{"compound": "ZnCrO2 (zinc chromium oxide)", "space_group": "Cmmm", "method": "HSE", "magnetic moment [μB/atom]": 0.00}
{"compound": "MnP2O6", "space_group": "C2/c", "method": "r²SCAN+U", "electrons per atom (filled shells, Mn 3d)": 5.2, "band centre from the valence band top (filled shells, Mn 3d) [eV]": -1.73, "electrons per atom (filled shells, P 3p)": 1.0, "band centre from the valence band top (filled shells, P 3p) [eV]": -6.81, "electrons per atom (filled shells, O 2p)": 4.9, "band centre from the valence band top (filled shells, O 2p) [eV]": -4.30}
{"compound": "Y-Co-Ga-Sn compound Y3CoGa3Sn2", "space_group": "P-62m", "method": "r²SCAN", "interband ε2 (3 eV)": 21, "interband ε2 (5 eV)": 7.5}
{"compound": "Mn2CrTe4 (manganese chromium telluride)", "space_group": "Imma", "method": "r²SCAN+rVV10", "magnetisation [T]": 0.78, "spin polarisation at Fermi level [%]": 100}
{"compound": "TaTe4", "space_group": "P4/mcc", "system": "+1.6% uniaxial strain along [001], other dimensions held", "method": "r²SCAN", "mean distance to the nearest neighbour [Å]": 2.899, "shortest distance from Ta to its first shell of neighbours [Å]": 2.899, "longest distance from Ta to its first shell of neighbours [Å]": 2.899}
{"compound": "CaY2SnN (calcium yttrium tin nitride)", "space_group": "P4/mmm", "method": "r²SCAN", "calculated band gap [eV]": 0.00}
{"compound": "Ta-V-Ga compound TaVGa", "space_group": "Imma", "system": "-1% biaxial strain in the (100) plane", "method": "MACE-MPA-0 (machine-learned potential)", "volume [Å³/atom]": 15.1}
{"compound": "Sr2NiPdS4 (strontium nickel palladium sulfide)", "space_group": "C2/m", "system": "on the lattice of Sr2NiPdSe4", "method": "GW (G0W0 from r²SCAN)", "calculated band gap [eV]": 0.97}